DFT results

Crystal & Method & Remark & Phonon contribution to the entropy at 300 K [k_B per atom] & Zero point energy E$_{ZP}$ [meV/atom] \\
\hline
amorphous Hf$_{0.53}$Zr$_{0.47}$O$_{1.634}$N$_{0.244}$ & r²SCAN+rVV10 & a learned potential made the glass & 2.37 & 67.8 \\
amorphous Fe$_{71}$Hf$_{14}$Co$_9$Si$_6$ & r²SCAN & a learned potential made the glass & 3.72 & 35.6 \\
amorphous In56Al24Zn20 oxide & r²SCAN+rVV10 & a learned potential made the glass & 2.45 & 66.9 \\
amorphous 63.9SiO$_2$·23.1B$_2$O$_3$·12.9P$_2$O$_5$ & r²SCAN+rVV10 & a learned potential made the glass & 1.70 & 113 \\
amorphous C57H43 at 1.752 g/cm³ & r²SCAN+rVV10 & a learned potential made the glass & 0.684 & 228 \\
amorphous Si$_{74}$C$_{26}$ (mass density 2.414 g cm⁻³) & r²SCAN+rVV10 & a learned potential made the glass & 1.88 & 77.0 \\
amorphous 47HfO$_2$·40ZrO$_2$·13TiO$_2$ & r²SCAN+rVV10 & a learned potential made the glass & 2.29 & 69.1 \\
amorphous Si$_{0.68}$B$_{0.22}$Mg$_{0.1}$O$_{0.442}$N$_{0.898}$ & r²SCAN+rVV10 & a learned potential made the glass & 1.31 & 113 \\
amorphous Si71Al23B6 oxide & r²SCAN+rVV10 & a learned potential made the glass & 1.70 & 103 \\
amorphous In$_{16}$Ge$_{18}$Se$_{37}$S$_{29}$ & r²SCAN+rVV10 & a learned potential made the glass & 4.44 & 32.3 \\
amorphous Si$_{0.66}$Al$_{0.34}$O$_{0.915}$N$_{0.61}$ & r²SCAN+rVV10 & a learned potential made the glass & 1.47 & 103 \\
amorphous Sb27Se73 & r²SCAN+rVV10 & - & 5.41 & 22.4 \\